formula, space group, case, functional, result
RaCoO6At, P312, "(11-20) face, 10.4-Å-thick slab", HSE06, surface energy 0.88 J/m²
Hg4S2SeTe, Cm, -, PBEsol, mean distance from the Hg site to its 6 nearest neighbours 2.866 Å